{"formula": "cation-ordered rocksalt Li3NbO4", "xc": "LDA", "unit cell volume [Å³]": 569.4, "number of atoms in the cell": 64}
{"formula": "Cu2CdPbS2Se2", "sg": "C2, monoclinic", "xc": "PET-MAD-S 1.6 (machine-learned potential)", "unit cell volume (16 atoms) [Å³]": 378.4, "volume per atom [Å³]": 23.65}
{"formula": "Mg6ZnVO8", "sg": "P4/mmm, tetragonal", "xc": "r2SCAN+U", "unit cell volume [Å³]": 151.8, "number of formula units Z": 1, "volume per atom [Å³]": 9.490}
{"formula": "Sn2(BO3)Cl", "sg": "P321, trigonal", "xc": "r2SCAN+rVV10", "unit cell volume [Å³]": 123.7, "number of atoms in the cell": 7}
{"formula": "TiMoSi2", "sg": "Pmn2_1, orthorhombic", "xc": "PET-MAD-S 1.6 (machine-learned potential)", "remark": "doubtful: it relaxed to a cell whose proportions differ from the given one's by over 8%", "unit cell volume [Å³]": 114.4, "number of formula units Z": 2}
{"formula": "Nb6RhAu", "sg": "Pm-3, cubic", "xc": "BLYP", "unit cell volume (8 atoms) [Å³]": 146.5}
{"formula": "AgRhMo2O8", "sg": "P-3m1", "xc": "r²SCAN", "unit cell volume (Z = 1) [Å³]": 178.7}
{"formula": "InSnO3", "sg": "P-31m, trigonal", "xc": "LAK", "unit cell volume [Å³]": 176.9, "number of atoms in the cell": 10}
{"formula": "RhSnTe4", "sg": "C2/m, monoclinic", "xc": "r2SCAN+rVV10", "unit cell volume (Z = 2) [Å³]": 337.4, "volume per atom [Å³]": 28.12}
{"formula": "Zn3SeS2", "sg": "Imm2, orthorhombic", "xc": "BLYP", "unit cell volume [Å³]": 273.6, "number of formula units Z": 2}
{"formula": "Sr2NdIn", "sg": "Fm-3m", "xc": "GGA-PBE", "unit cell volume [Å³]": 606.9, "number of formula units Z": 4, "volume per atom [Å³]": 37.93}
{"formula": "orthorhombic AgF2", "xc": "rev-vdW-DF2", "unit cell volume (12 atoms) [Å³]": 168.5, "volume per atom [Å³]": 14.04}
{"formula": "PbBiO2Cl", "sg": "Cmcm, orthorhombic", "xc": "r2SCAN+rVV10", "unit cell volume [Å³]": 386.4, "number of atoms in the cell": 20}
{"formula": "Sb4O4BrF3", "sg": "Pc, monoclinic", "xc": "r2SCAN+rVV10", "unit cell volume (Z = 2) [Å³]": 425.3}
{"formula": "AgCuAu2Sn2", "sg": "Cmme, orthorhombic", "xc": "PET-OMat-S (machine-learned potential)", "unit cell volume (Z = 4) [Å³]": 477.6}
{"formula": "Ge7C", "sg": "P-43m, cubic", "xc": "GFN1-xTB (tight binding)", "unit cell volume [Å³]": 170.1, "number of formula units Z": 1, "volume per atom [Å³]": 21.26}
{"formula": "NbP2", "sg": "C2/m", "xc": "PET-OMat-S (machine-learned potential)", "unit cell volume (Z = 4) [Å³]": 196.1}
{"formula": "Ti3V2CrN6", "sg": "C2/m", "xc": "GGA-PBEsol", "unit cell volume [Å³]": 212.1, "number of atoms in the cell": 24}
{"formula": "Na4(O2)(OH)2", "sg": "Cmce, orthorhombic", "xc": "r2SCAN+rVV10", "unit cell volume (40 atoms) [Å³]": 442.0}
{"formula": "Ba2YGaTe5", "sg": "Cmc2_1, orthorhombic", "xc": "LDA", "unit cell volume (Z = 4) [Å³]": 1203}
{"formula": "Al3In5Ga2As10", "sg": "Pm, monoclinic", "xc": "GGA-PBEsol", "unit cell volume (20 atoms) [Å³]": 507.7}
{"formula": "Sc6As5Te", "sg": "P6_3/mmc, hexagonal", "xc": "r²SCAN", "unit cell volume [Å³]": 510.7, "number of atoms in the cell": 24}
{"formula": "BaSiP2", "sg": "C2/c, monoclinic", "xc": "r2SCAN+rVV10", "unit cell volume (Z = 16) [Å³]": 1570, "volume per atom [Å³]": 24.53}
{"formula": "K2Cu3F11", "sg": "Immm, orthorhombic", "xc": "r²SCAN", "unit cell volume [Å³]": 428.5, "number of formula units Z": 2, "volume per atom [Å³]": 13.39}
{"formula": "AgRh2Se4", "sg": "Fd-3m, cubic", "xc": "r²SCAN", "unit cell volume [Å³]": 1184, "number of formula units Z": 8}
{"formula": "Rb3AgMn2Br9", "sg": "P-3m1, trigonal", "xc": "r2SCAN+U+rVV10", "unit cell volume [Å³]": 451.1, "number of atoms in the cell": 15}
{"formula": "CaYCuO3", "sg": "P21/c", "xc": "r²SCAN", "unit cell volume [Å³]": 357.1, "number of formula units Z": 4}
{"formula": "PdAuAgSn2", "sg": "P3m1, trigonal", "xc": "BEEF-vdW", "unit cell volume [Å³]": 110.2, "number of atoms in the cell": 5}
{"formula": "MgIn2S4", "sg": "I-4, tetragonal", "xc": "GGA-PBE", "unit cell volume (Z = 2) [Å³]": 368.9, "volume per atom [Å³]": 26.35}
{"formula": "Si4H8N2S2", "sg": "C2/c, monoclinic", "xc": "rVV10", "unit cell volume (Z = 4) [Å³]": 882.0, "volume per atom [Å³]": 13.78}
{"formula": "ScIn5S4", "sg": "P2/m, monoclinic", "xc": "r2SCAN+rVV10", "unit cell volume (80 atoms) [Å³]": 2046}
{"formula": "CaTiO(PO4)", "sg": "C2/c, monoclinic", "xc": "r2SCAN+U", "unit cell volume (32 atoms) [Å³]": 376.6, "volume per atom [Å³]": 11.77}